Simulation summary

With r2SCAN, we obtain for YNi2Si2 in I4/mmm, No. 139 a total spin moment per formula unit of 0.00 μB.
Calculations on CsCaLaNi6P6 in P4/nmm, No. 129 with r2SCAN yield a total spin moment per formula unit of 0.00 μB.
Calculations on V2FeBeP2 in P-4m2 with r²SCAN+rVV10 yield a total spin moment per formula unit of 0.00 μB.
With PBEsol, we obtain for LiMgRhZn in F-43m, No. 216 a total spin moment per formula unit of 0.00 μB.
Calculations on HfZrMoSe6 in P312 with OFR2 (remark: another spin order may be lower) yield a total spin moment per formula unit of 2.02 μB.
Calculations on Lu2MnIr4As3 in P-4m2 with HSE06 (remark: not the ground state) yield a total spin moment per formula unit of 3.75 μB.
Calculations on CaSiBH in P3m1 with PBE yield a total spin moment per formula unit of 0.00 μB.
Calculations on RuCoNi2 in Cm, No. 8 with WC (remark: another spin order may be lower) yield a total spin moment per formula unit of 2.09 μB.
Calculations on KNiCrF6 in P42/mmc, No. 131 with PBE yield a total spin moment per formula unit of 5.00 μB.
With r2SCAN, we obtain for CuSc2PS2 in R3m, No. 160 a total spin moment per formula unit of 0.00 μB.
With r2SCAN, we obtain for Nb5W3 in P4/mmm, No. 123 a total spin moment per formula unit of 0.00 μB.
With r2SCAN, we obtain for Hf4InN2 in Cmcm, No. 63 a total spin moment per formula unit of 0.00 μB.